Computed values

DFT-PBE run on hexagonal TbPdZn (space group P-62m) finished: unit cell volume (Z = 3) = 180.0 Å³
DFT-PBEsol run on orthorhombic Y4SbS3 (space group Cmmm) finished: unit cell volume (16 atoms) = 358.7 Å³
HISS+SOC run on hexagonal ScPtAl (space group P-62m) finished: unit cell volume = 155.6 Å³, number of atoms in the cell = 9, volume per atom = 17.29 Å³
DFT-r2SCAN run on tetragonal Mg4ZnO5 (space group I4/m) finished: unit cell volume (20 atoms) = 187.6 Å³
DFT-r2SCAN run on trigonal Ti2W (space group P-3m1) finished: unit cell volume (3 atoms) = 49.02 Å³
r2SCAN+SOC run on epsilon-FeSi-type NiSi finished: unit cell volume = 89.00 Å³, number of formula units Z = 4
DFT-HSE06 run on monoclinic Na2CN2 (space group C2/m) finished: unit cell volume = 130.8 Å³, number of atoms in the cell = 10
DFT-r2SCAN run on orthorhombic V2O5 (space group Fdd2) finished: unit cell volume (Z = 8) = 1062 Å³
DFT-r2SCAN run on orthorhombic Ba3Mg6Pt3Ag2Au (space group Fmm2) finished: unit cell volume = 1460 Å³, number of formula units Z = 4
DFT-r2SCAN run on orthorhombic LaIrAl4 (space group Cmcm) finished: unit cell volume = 468.2 Å³, number of formula units Z = 4
r2SCAN+D3(BJ) run on trigonal GeF2O3S2 (space group P3121) finished: unit cell volume = 422.3 Å³, number of formula units Z = 3
DFT-PBEsol run on Zn2SeTe (space group Pmmn) finished: unit cell volume = 163.9 Å³, number of formula units Z = 2
DFT-r2SCAN run on monoclinic CuCd2InSe4 (space group Cm) finished: unit cell volume = 426.7 Å³, number of formula units Z = 2
DFT-PBEsol run on CaWO4 (space group I41/a) finished: unit cell volume (Z = 4) = 307.0 Å³, volume per atom = 12.79 Å³
MACE-MPA-0 (machine-learned potential) run on Fe2SN3 (space group Pm) (remark: doubtful: it relaxed to a cell whose proportions differ from the given one's by over 8%) finished: unit cell volume = 56.32 Å³, number of formula units Z = 1
MS-B86bl run on zincblende BeO finished: unit cell volume (8 atoms) = 56.25 Å³
DFT-HSE06 run on cubic Bi2MgS4 (space group Fd-3m) finished: unit cell volume = 1457 Å³, number of formula units Z = 8
r2SCAN+rVV10 run on B1 CdTe finished: unit cell volume (Z = 4) = 221.4 Å³
PET-MAD-S 1.6 (machine-learned potential) run on rhombohedral Cd6ZnS3Te4 (space group R3m) finished: unit cell volume (hexagonal axes) = 1251 Å³, number of atoms in the cell = 42
MS1 run on tetragonal Sc5RuAg4 (space group P4/mmm) finished: unit cell volume = 192.2 Å³, number of formula units Z = 1
PET-OMAD-S (machine-learned potential) run on cubic TaNi2In (space group Fm-3m) finished: unit cell volume (Z = 4) = 226.8 Å³, volume per atom = 14.18 Å³
revPBE+D3 run on L12 ScPt3 finished: unit cell volume (4 atoms) = 60.92 Å³
DFT-r2SCAN run on monoclinic CsTi2W5Si14N28 (space group Pm) finished: unit cell volume = 660.0 Å³, number of atoms in the cell = 50
DFT-r2SCAN run on SrAg8In3 (space group R3m) finished: unit cell volume (hexagonal axes) = 749.9 Å³, number of atoms in the cell = 36